{"compound": "Pt3Ge2", "space_group": "Pnma, #62", "system": "interstitial Zn atom", "method": "DFT-r2SCAN", "remark": "with one Pt atom pushed out of its site", "voltage on addition of one Zn atom [V]": -0.31, "relaxation volume Ω_rel of an interstitial zinc atom [Å^3]": 15.0}